DFT results

| Compound | Space group | Case | Theory | Result |
|---|---|---|---|---|
| FeB-type MnB | - | +1.5% uniaxial strain along [010], other dimensions held | r2SCAN | density of states within about 0.2 eV of the Fermi level 0.208 states/eV per atom; spin polarisation near the Fermi level -4.31 %; largest spin moment on one atom 2.179 μB |
| Ca1 Cu4 In1 | F$\bar{4}$3m | - | v2-sregTM | density of states within about 0.2 eV of the Fermi level 0.470 states/eV per atom |